{"formula": "NbW4Mo2", "sg": "Cm, No. 8", "case": "under biaxial strain of -1.5% in the (001) plane", "xc": "LAK", "density of states within about 0.2 eV of the Fermi energy [states/eV per atom]": 0.364}